According to r2SCAN+U, Ce2AlVO6 (P2_1/c) has a 3d orbital population per V atom (occupied states) of 3.1, a barycentre of the filled part of the V 3d band referenced to the valence band edge Ev of -3.02 eV, a 2p orbital population per O atom (occupied states) of 5.0 and a barycentre of the filled part of the O 2p band referenced to the valence band edge Ev of -4.63 eV.

At the r2SCAN level, AgAsO2 (C2) shows a 2p orbital population per O atom (occupied states) of 5.0 and a barycentre of the filled part of the O 2p band referenced to the valence band edge Ev of -3.95 eV.